Calculated properties

r2SCAN gives Ba2AgO(PO4) in #57 a total magnetic moment of 0.00 μB per formula unit.
r2SCAN gives ZrFe6Ge4Si2 in #191 a total magnetic moment of 0.00 μB per formula unit.
r2SCAN+U predicts that Li2MnCr(PO4)2 in P21/m has a total magnetic moment of 0.00 μB per formula unit.
HSE06 predicts that Nb2FeIr2CoAl2 in P-4m2 (remark: another spin order may be lower) has a total magnetic moment of 5.00 μB per formula unit.
r2SCAN+U gives Ni8CrNb15O48 in #1 (remark: the magnetic order is undecided) a total magnetic moment of 9.00 μB per formula unit.
r2SCAN+rVV10 predicts that RbYAs4O12 in C2/c has a total magnetic moment of 0.00 μB per formula unit.
PBEsol gives TiTe3 in #123 (remark: another spin order may be lower) a total magnetic moment of 1.95 μB per formula unit.
r2SCAN+rVV10 gives BiInS in #62 a total magnetic moment of 0.00 μB per formula unit.
r2SCAN gives Ca3HgO4 in #148 a total magnetic moment of 0.00 μB per formula unit.
LDA predicts that FeNiB2 in #74 (remark: another spin order may be lower) has a total magnetic moment of 0.64 μB per formula unit.
r2SCAN predicts that Sr2MnRh2 in #71 has a total magnetic moment of 0.00 μB per formula unit.
r2SCAN+rVV10 gives ZrSnTe4 in #36 a total magnetic moment of 0.00 μB per formula unit.
r2SCAN+rVV10 predicts that CrRuTe3 in C2/m (remark: the magnetic order is undecided) has a total magnetic moment of 3.12 μB per formula unit.
HSE06 gives KNdS2 in R-3m (remark: other calculations of this phase find no net moment) a total magnetic moment of 3.0 μB per formula unit.
HSE06+D3 predicts that ilmenite AgSbO3 in R-3 has a total magnetic moment of 0.00 μB per formula unit.
rev-vdW-DF2 predicts that MnFeAl in #129 (remark: other calculations of this phase find no net moment) has a total magnetic moment of 1.74 μB per formula unit.